Computed values

crystal & space group & case & experiment & functional & lowest optical phonon at the zone centre (negative if imaginary) [cm⁻¹] & resistivity from phonons at 300 K (in the basal plane) [μΩ cm] & resistivity from phonons at 300 K (along c) [μΩ cm] & electron-phonon coupling constant λ & electrons' mean free path at 300 K [nm] \\
\hline
rock-salt TiN & Fm-3m & +2.4% uniaxial strain along [111], other dimensions held & unstrained TiN (face-centred cubic, Fm-3m): resistivity 21.7 μΩ cm; unstrained TiN (fcc, Fm-3m): resistivity 21.7 μΩ cm (293 K) & GGA-PBEsol & 503.7 & 15.86 & 16.77 & 0.716 & 3.877 \\